Simulation summary

Q: What does r2SCAN meta-GGA give for Na2PdP2O7 (space group C2/c, no. 15)?
A: The band center of the strongest IR absorption is 1010 1/cm, the intensity of the strongest IR band is 1607 km/mol, the total infrared intensity is 6424 km/mol and the maximum polar-mode LO frequency ωLO is 1230 1/cm.